Calculated properties

r²SCAN run on tetragonal CoGaGe [P4/nmm] finished: pressure dependence ∂νi/∂P of the highest-frequency vibration = 4.0 cm-1/GPa, γi of the highest-frequency mode = 1.83, lowest mode Grüneisen constant from 50 cm-1 upwards = 1.4, K0 = 129 GPa
r²SCAN+rVV10 run on stannite-type Cu2CdSnTe4 finished: pressure dependence ∂νi/∂P of the highest-frequency vibration = 5.3 cm-1/GPa, γi of the highest-frequency mode = 1.43, lowest mode Grüneisen constant from 50 cm-1 upwards = -0.6, K0 = 52 GPa
r²SCAN run on Ti5Se4 [I4/m] finished: pressure dependence ∂νi/∂P of the highest-frequency vibration = 4.3 cm-1/GPa, γi of the highest-frequency mode = 0.77, lowest mode Grüneisen constant from 50 cm-1 upwards = -1.0, K0 = 55 GPa
r²SCAN run on rhombohedral InF3 [R-3c] finished: pressure dependence ∂νi/∂P of the highest-frequency vibration = -5.7 cm-1/GPa, γi of the highest-frequency mode = -0.15, lowest mode Grüneisen constant from 50 cm-1 upwards = -0.9, K0 = 16 GPa
r²SCAN run on cubic EuIrP [P2_13] finished: pressure dependence ∂νi/∂P of the highest-frequency vibration = 5.2 cm-1/GPa, γi of the highest-frequency mode = 1.42, lowest mode Grüneisen constant from 50 cm-1 upwards = 0.2, K0 = 117 GPa
r²SCAN run on ZnS [P63mc] finished: pressure dependence ∂νi/∂P of the highest-frequency vibration = 4.8 cm-1/GPa, γi of the highest-frequency mode = 1.10, lowest mode Grüneisen constant from 50 cm-1 upwards = -1.1, K0 = 79 GPa [observed: ZnS (phase not stated): bulk modulus = 77.6 GPa]
r²SCAN run on Y6WO12 [R-3] finished: pressure dependence ∂νi/∂P of the highest-frequency vibration = 4.6 cm-1/GPa, γi of the highest-frequency mode = 0.89, lowest mode Grüneisen constant from 50 cm-1 upwards = 0.77, K0 = 156 GPa
r²SCAN run on orthorhombic MgHf2O5 [Cmcm] finished: pressure dependence ∂νi/∂P of the highest-frequency vibration = 5.0 cm-1/GPa, γi of the highest-frequency mode = 1.07, lowest mode Grüneisen constant from 50 cm-1 upwards = -3.5, K0 = 160 GPa
r²SCAN run on tetragonal Yb2IrIn8 [P4/mmm] finished: pressure dependence ∂νi/∂P of the highest-frequency vibration = 4.9 cm-1/GPa, γi of the highest-frequency mode = 1.80, lowest mode Grüneisen constant from 50 cm-1 upwards = 1.0, K0 = 65 GPa
r²SCAN run on hexagonal YbCdSn [P-62m] finished: pressure dependence ∂νi/∂P of the highest-frequency vibration = 4.8 cm-1/GPa, γi of the highest-frequency mode = 1.70, lowest mode Grüneisen constant from 50 cm-1 upwards = 1.4, K0 = 53 GPa
r²SCAN+U run on infinite-layer SrFeO2 [P4/mmm] finished: pressure dependence ∂νi/∂P of the highest-frequency vibration = 6.4 cm-1/GPa, γi of the highest-frequency mode = 1.34, lowest mode Grüneisen constant from 50 cm-1 upwards = 0.45, K0 = 109 GPa
r²SCAN+rVV10 run on Bi4Se3S3 [Pmc21] finished: pressure dependence ∂νi/∂P of the highest-frequency vibration = 2.1 cm-1/GPa, γi of the highest-frequency mode = 0.25, lowest mode Grüneisen constant from 50 cm-1 upwards = -0.3, K0 = 33 GPa